Sn2AsSe (R-3m) by r2SCAN+rVV10 → DOS(E_F) (with SOC) 0.52 per eV per atom
AlSb/In0.875Al0.125As heterostructure, (110) orientation, at the in-plane lattice constant of InAs by HSE06 + SOC → conduction band lineup (In0.875Al0.125As measured from AlSb) -1.222 eV, valence band lineup (AlSb measured from In0.875Al0.125As) 0.317 eV, computed bandgap of AlSb 1.362 eV, computed bandgap of In0.875Al0.125As 0.457 eV
Pt6AuIn (P4/mmm) by DFT (r2SCAN) → bulk modulus B_0 229 GPa
Ga2GeO5 (Cmcm), Al atom occupying a Ge lattice site, under the most favorable growth conditions for the defect by r2SCAN with HSE06 band edges (remark: further charges may be stable) → formation energy E_f of the defect with charge +1 for a Fermi level at the top of the valence band 0.34 eV, formation energy E_f of the defect with charge -1 for a Fermi level at the top of the valence band 2.82 eV
NbNiTeSe (Pmna) by r2SCAN+rVV10 → mean imaginary dielectric constant ε₂ due to interband transitions at wavelengths of 800 to 2500 nm 14
AuSbAs2 (I-42d) by DFT (PBEsol) → minimum optical phonon frequency ω_min at the Γ point (imaginary modes negative) 26.32 1/cm
YB12 on diamond(001) by DFT (r2SCAN) → interface energy E_int 2.00 J m-2
In2Al6N4Sb3As (Cm) by DFT (r2SCAN) (remark: doubtful: it includes the strain energy of another functional's geometry) → formation energy -0.45 eV per atom